Computed values

Crystal, Symmetry, System, Theory, "ZT_max (p-type, T = 600 K, κph scaled from 300 K)"
orthorhombic Ag₂GeO₃, "P2₁2₁2₁, no. 19", -, "derived from AMSET without the carriers' screening of phonons (r2SCAN's bands fitted to HSE06's, with spin-orbit coupling), and from the phonons' Boltzmann equation (r2SCAN)", 0.083
tetragonal AlCd₂CuS₄, "I4̄, no. 82", "temperature: 600, bands: hse06, carriers: holes, doping: 19", "derived from AMSET without the carriers' screening of phonons (r2SCAN's bands fitted to HSE06's, with spin-orbit coupling), and from the phonons' Boltzmann equation (r2SCAN)", 0.229
ZrSn2Se4, Pbam, -, "derived from AMSET without the carriers' screening of phonons (r2SCAN's bands fitted to HSE06's, with spin-orbit coupling), and from the phonons' Boltzmann equation (r2SCAN+rVV10)", 0.39